First-principles data

Formula & Symmetry & System & Method & Result \\
\hline
monoclinic SnFeBi₂O₆ & P2₁/c & - & r2SCAN+U & energy of formation -1.54 eV/atom \\
MgₓZn₁₋ₓTe (x = 0.636) & P6₃mc & random solid solution & HSE06 & computed band gap 2.83 eV \\